| Crystal | Space group | Theory | Lowest optical vibration [cm⁻¹] | Highest vibration at Γ, with the longitudinal shift [cm⁻¹] |
|---|---|---|---|---|
| SrPo$_{2}$O$_{2}$(BO$_{3}$)$_{2}$ | R-3m | r2SCAN+rVV10 | -188 | 1411 |